Calculated properties

Sc2CuGe2 (C2/m)
functional: r2SCAN
distance between the nearest copper and germanium atoms: 2.37 Å
distance between the nearest scandium and germanium atoms: 2.77 Å

La3PdSi3 (C2/m)
functional: r2SCAN
first-neighbor distance r(Si–Si): 2.38 Å
distance between the nearest palladium and silicon atoms: 2.54 Å
distance between the nearest lanthanum and silicon atoms: 3.05 Å

C8H8N8S2Zn (P-1)
functional: r2SCAN+rVV10
distance between the nearest carbon and hydrogen atoms: 1.08 Å
distance between the nearest carbon and nitrogen atoms: 1.18 Å
distance between the nearest carbon and sulfur atoms: 1.61 Å
distance between the nearest zinc and nitrogen atoms: 1.92 Å

gallium tantalate (I41md)
functional: r2SCAN
distance between the nearest tantalum and oxygen atoms: 1.93 Å
distance between the nearest gallium and oxygen atoms: 1.96 Å

CaRh2In3 (Cmcm)
functional: r2SCAN
distance between the nearest rhodium and indium atoms: 2.69 Å
distance between the nearest calcium and rhodium atoms: 3.17 Å

Nb3GaN (Cmcm)
functional: r2SCAN
distance between the nearest niobium and nitrogen atoms: 2.14 Å
distance between the nearest niobium and gallium atoms: 2.66 Å

Cr3CAs (Cmcm)
functional: r2SCAN
distance between the nearest chromium and carbon atoms: 1.97 Å
distance between the nearest chromium and arsenic atoms: 2.50 Å

CaCuSF (P4/nmm)
functional: r2SCAN
distance between the nearest calcium and fluorine atoms: 2.32 Å
distance between the nearest copper and sulfur atoms: 2.40 Å

CsMnInF6 (Imma)
functional: r2SCAN+U
distance between the nearest manganese and fluorine atoms: 2.05 Å
distance between the nearest indium and fluorine atoms: 2.06 Å
distance between the nearest cesium and fluorine atoms: 3.05 Å

NiRhCuZn (F-43m)
functional: r2SCAN
distance between the nearest nickel and copper atoms: 2.51 Å
distance between the nearest nickel and zinc atoms: 2.51 Å
distance between the nearest rhodium and copper atoms: 2.51 Å

Mn6Fe2Co (P21/m)
functional: r2SCAN
distance between the nearest manganese and cobalt atoms: 2.49 Å
first-neighbor distance r(Mn–Mn): 2.55 Å
first-neighbor distance r(Fe–Fe): 2.56 Å

RhZn8 (I4/mmm)
functional: r2SCAN
distance between the nearest rhodium and zinc atoms: 2.66 Å
first-neighbor distance r(Zn–Zn): 2.66 Å